{"formula": "ordered W0.125Mo0.875F6", "sg": "Immm, No. 71", "xc": "HSE06+D3", "unit-cell volume [Å³]": 2017, "number of atoms in the cell": 112}
{"formula": "orthorhombic PtSi", "sg": "Pnma", "xc": "r²SCAN", "unit-cell volume [Å³]": 120.6, "number of formula units Z": 4}